First-principles data

According to PET-OMat-S (machine-learned potential), Zn₃P₂ (zinc phosphide) in #224 has a volume of the conventional unit cell of 187.0 Å³ and a number of atoms in the cell of 10. According to DFT-PBEsol, Ge₄Si in #12 has a volume of the conventional unit cell of 446.7 Å³ and a number of formula units Z of 4. According to DFT (r2SCAN), InTi₅N₄ in #164 has a volume of the conventional unit cell of 113.9 Å³, a number of atoms in the cell of 10 and a volume per atom of 11.39 Å³. At the BEEF-vdW level, CsH₂I in #59 (remark: doubtful: it relaxed to a cell whose proportions differ from the given one's by over 8%) shows a volume of the conventional unit cell (Z = 2) of 280.9 Å³.